Formula; Space group; Method; Volume of the unit cell [Å³]; Number of formula units Z
Mg2STe; P1; MS0; 444.5; 4